Simulation summary

CaYSe2 (P4/mmm) by r2SCAN → entropy at 298.15 K 140.04 J/(mol K)
Pr11Ni4In9 (Cmmm, #65) by r2SCAN → energy above hull 0.0 meV/atom, states at Fermi level 0.59 per eV per atom, unenhanced Sommerfeld coefficient 33.6 mJ/(mol K²), density 7.41 g/cm³
Ni3CoV4Te8 (Pm), double counting: fixed, bands: pbesol, kelvin: 600 by PBEsol+DMFT at 600 K with a fixed double counting → magnetic ions' share of the states at the poorer edge of the gap by DMFT, taken as 0 if there is no gap or a wide band sets it 0.00 %, electronic heat capacity coefficient by DMFT 58 mJ/(mol K²)
Ag2InGe (P2_1/m, #11) by PET-MAD, harmonic, at constant volume, on a structure that the potential relaxed and DFT didn't → harmonic heat capacity at 298 K by a learned potential 96.4 J/(mol K)
CuPtTe4 (P2/m, #10) by r2SCAN+rVV10 → energy above hull 20 meV/atom, cohesive energy 3.59 eV/atom, states at Fermi level 0.49 per eV per atom, unenhanced Sommerfeld coefficient 6.96 mJ/(mol K²), density 8.77 g/cm³, formation energy with spin-orbit coupling -0.204 eV/atom
Ca2(O2)Br3 (C2/m, #12) by r2SCAN+rVV10 → isochoric heat capacity (50 K) 65.1 J/(mol K), isochoric heat capacity (100 K) 114.8 J/(mol K), isochoric heat capacity (200 K) 147.7 J/(mol K), isochoric heat capacity (298 K) 157.5 J/(mol K), isochoric heat capacity (600 K) 168.0 J/(mol K), isochoric heat capacity (1000 K) 172.2 J/(mol K)
CaLaNi2Ge4 (Amm2, #38) by r2SCAN → energy above hull 5 meV/atom, cohesive energy 4.54 eV/atom, states at Fermi level 0.40 per eV per atom, unenhanced Sommerfeld coefficient 7.60 mJ/(mol K²), density 6.48 g/cm³
TiPd (P4/nmm, #129), using the TiAg cell parameters by PBEsol+DMFT → electronic heat capacity coefficient γ 5.962 mJ/(mol K²)